First-principles data

r2SCAN gives BaNi2Bi2 (space group C2/m) a plasma frequency of 3.32 eV, a rms Fermi velocity of 3.75 ×10⁵ m/s, a resistivity times mean free path of 17.9 ×10⁻¹⁶ Ω m², a lowest plasma frequency of 2.70 eV, a highest plasma frequency of 3.61 eV and a resistivity times mean free path along best axis of 15.0 ×10⁻¹⁶ Ω m².

r2SCAN predicts that cubic Mn2GaSe4 (space group Fd-3m, cubic) has a plasma frequency of 1.99 eV, a rms Fermi velocity of 3.28 ×10⁵ m/s, a resistivity times mean free path of 43.4 ×10⁻¹⁶ Ω m² and a spin polarisation of current of 72 %.

r2SCAN gives cubic La4RhAl12 (space group Im-3m, cubic) a plasma frequency of 3.39 eV, a rms Fermi velocity of 5.42 ×10⁵ m/s and a resistivity times mean free path of 24.6 ×10⁻¹⁶ Ω m².

r2SCAN predicts that La2Rh2Al (space group Cmce) has a plasma frequency of 3.14 eV, a rms Fermi velocity of 3.11 ×10⁵ m/s, a resistivity times mean free path of 16.7 ×10⁻¹⁶ Ω m², a lowest plasma frequency of 2.97 eV, a highest plasma frequency of 3.27 eV and a resistivity times mean free path along best axis of 15.5 ×10⁻¹⁶ Ω m².

r2SCAN+rVV10 gives rhombohedral La5Y3As8 (space group R-3m, rhombohedral) a plasma frequency of 0.71 eV, a rms Fermi velocity of 3.19 ×10⁵ m/s and a resistivity times mean free path of 342 ×10⁻¹⁶ Ω m².

r2SCAN gives rhombohedral Sr3Ca2Al9 (space group R-3m, rhombohedral) a plasma frequency of 3.22 eV, a rms Fermi velocity of 4.99 ×10⁵ m/s, a resistivity times mean free path of 26.0 ×10⁻¹⁶ Ω m², a lowest plasma frequency of 1.46 eV, a highest plasma frequency of 3.80 eV and a resistivity times mean free path along best axis of 19.3 ×10⁻¹⁶ Ω m².

r2SCAN gives monoclinic ZrPd8Sn2 (space group C2/m, monoclinic) a plasma frequency of 3.19 eV, a rms Fermi velocity of 3.92 ×10⁵ m/s, a resistivity times mean free path of 20.8 ×10⁻¹⁶ Ω m², a lowest plasma frequency of 2.82 eV, a highest plasma frequency of 3.53 eV and a resistivity times mean free path along best axis of 16.8 ×10⁻¹⁶ Ω m².

r2SCAN gives monoclinic Cu2Au2Ge (space group C2/m, monoclinic) a plasma frequency of 6.69 eV, a rms Fermi velocity of 10.1 ×10⁵ m/s, a resistivity times mean free path of 12.2 ×10⁻¹⁶ Ω m², a lowest plasma frequency of 5.36 eV, a highest plasma frequency of 7.47 eV and a resistivity times mean free path along best axis of 10.3 ×10⁻¹⁶ Ω m².

r2SCAN+rVV10 gives monoclinic Ba3Au2Bi2 (space group C2/m, monoclinic) a plasma frequency of 2.64 eV, a rms Fermi velocity of 4.43 ×10⁵ m/s, a resistivity times mean free path of 36.3 ×10⁻¹⁶ Ω m², a lowest plasma frequency of 1.25 eV, a highest plasma frequency of 3.11 eV and a resistivity times mean free path along best axis of 26.7 ×10⁻¹⁶ Ω m².

r2SCAN gives orthorhombic neptunium(III) sulfide (space group Pnma, orthorhombic) a plasma frequency of 0.20 eV, a rms Fermi velocity of 1.20 ×10⁵ m/s, a lowest plasma frequency of 0.15 eV, a highest plasma frequency of 0.26 eV, a resistivity times mean free path along best axis of 965 ×10⁻¹⁶ Ω m² and a spin polarisation of current of 57 %.

r2SCAN predicts that triclinic La4AgCu6S10 (space group P-1, triclinic) has a plasma frequency of 1.05 eV, a rms Fermi velocity of 1.33 ×10⁵ m/s, a resistivity times mean free path of 63.6 ×10⁻¹⁶ Ω m², a lowest plasma frequency of 0.89 eV, a highest plasma frequency of 1.22 eV and a resistivity times mean free path along best axis of 47.9 ×10⁻¹⁶ Ω m².

r2SCAN predicts that orthorhombic Y12Cu5In (space group Immm, orthorhombic) has a plasma frequency of 1.50 eV, a rms Fermi velocity of 1.71 ×10⁵ m/s, a resistivity times mean free path of 40.7 ×10⁻¹⁶ Ω m², a lowest plasma frequency of 1.25 eV, a highest plasma frequency of 1.72 eV and a resistivity times mean free path along best axis of 31.2 ×10⁻¹⁶ Ω m².

r2SCAN predicts that tetragonal Mn3Pd12Sn (space group P4/mmm, tetragonal) has a plasma frequency of 4.24 eV, a rms Fermi velocity of 3.60 ×10⁵ m/s, a resistivity times mean free path of 12.2 ×10⁻¹⁶ Ω m², a lowest plasma frequency of 3.85 eV, a highest plasma frequency of 4.42 eV and a resistivity times mean free path along best axis of 11.1 ×10⁻¹⁶ Ω m².

r2SCAN gives tetragonal La3ScIn12 (space group P4/mmm, tetragonal) a plasma frequency of 5.03 eV, a rms Fermi velocity of 6.82 ×10⁵ m/s, a resistivity times mean free path of 14.6 ×10⁻¹⁶ Ω m², a lowest plasma frequency of 4.93 eV, a highest plasma frequency of 5.08 eV and a resistivity times mean free path along best axis of 14.3 ×10⁻¹⁶ Ω m².

r2SCAN predicts that tetragonal Nb3Mn2Fe (space group P4/mmm, tetragonal) has a plasma frequency of 4.13 eV, a rms Fermi velocity of 3.81 ×10⁵ m/s, a resistivity times mean free path of 13.3 ×10⁻¹⁶ Ω m², a lowest plasma frequency of 3.93 eV, a highest plasma frequency of 4.22 eV and a resistivity times mean free path along best axis of 13.0 ×10⁻¹⁶ Ω m².

r2SCAN predicts that Remeika phase La3Rh4Sn13 has a plasma frequency of 1.94 eV, a rms Fermi velocity of 3.60 ×10⁵ m/s and a resistivity times mean free path of 48.8 ×10⁻¹⁶ Ω m².

r2SCAN predicts that tetragonal Y2Co4Ge3P (space group P4mm, tetragonal) has a plasma frequency of 3.57 eV, a rms Fermi velocity of 4.08 ×10⁵ m/s, a resistivity times mean free path of 17.0 ×10⁻¹⁶ Ω m², a lowest plasma frequency of 3.24 eV, a highest plasma frequency of 4.15 eV and a resistivity times mean free path along best axis of 13.7 ×10⁻¹⁶ Ω m².

r2SCAN predicts that rhombohedral La2Cu2Zn15 (space group R-3m, rhombohedral) has a plasma frequency of 3.65 eV, a rms Fermi velocity of 4.49 ×10⁵ m/s, a resistivity times mean free path of 18.3 ×10⁻¹⁶ Ω m², a lowest plasma frequency of 3.51 eV, a highest plasma frequency of 3.90 eV and a resistivity times mean free path along best axis of 16.3 ×10⁻¹⁶ Ω m².

r2SCAN predicts that tetragonal BaCu4Ga2 (space group I4/mcm, tetragonal) has a plasma frequency of 4.31 eV, a rms Fermi velocity of 5.04 ×10⁵ m/s, a resistivity times mean free path of 15.0 ×10⁻¹⁶ Ω m², a lowest plasma frequency of 4.08 eV, a highest plasma frequency of 4.73 eV and a resistivity times mean free path along best axis of 12.0 ×10⁻¹⁶ Ω m².

r2SCAN predicts that V15Rh (space group Pm-3m) has a plasma frequency of 6.01 eV, a rms Fermi velocity of 3.69 ×10⁵ m/s, a resistivity times mean free path of 5.41 ×10⁻¹⁶ Ω m² and a spin polarisation of current of -1 %.

r2SCAN+U predicts that cubic YMn7O12 (space group Im-3, cubic) has a plasma frequency of 2.44 eV, a rms Fermi velocity of 3.90 ×10⁵ m/s, a resistivity times mean free path of 35.5 ×10⁻¹⁶ Ω m² and a spin polarisation of current of 100 %.

r2SCAN gives orthorhombic Hf2Pd8P (space group Immm, orthorhombic) a plasma frequency of 3.12 eV, a rms Fermi velocity of 4.89 ×10⁵ m/s, a resistivity times mean free path of 27.2 ×10⁻¹⁶ Ω m², a lowest plasma frequency of 1.93 eV, a highest plasma frequency of 4.23 eV and a resistivity times mean free path along best axis of 16.1 ×10⁻¹⁶ Ω m².

r2SCAN predicts that tetragonal BaIn3Ga (space group I4mm, tetragonal) has a plasma frequency of 3.77 eV, a rms Fermi velocity of 8.63 ×10⁵ m/s, a resistivity times mean free path of 31.7 ×10⁻¹⁶ Ω m², a lowest plasma frequency of 2.67 eV, a highest plasma frequency of 4.21 eV and a resistivity times mean free path along best axis of 26.1 ×10⁻¹⁶ Ω m².

r2SCAN predicts that orthorhombic Y4PdGe8 (space group Pmm2, orthorhombic) has a plasma frequency of 4.23 eV, a rms Fermi velocity of 6.92 ×10⁵ m/s, a resistivity times mean free path of 20.4 ×10⁻¹⁶ Ω m², a lowest plasma frequency of 1.82 eV, a highest plasma frequency of 5.16 eV and a resistivity times mean free path along best axis of 14.0 ×10⁻¹⁶ Ω m².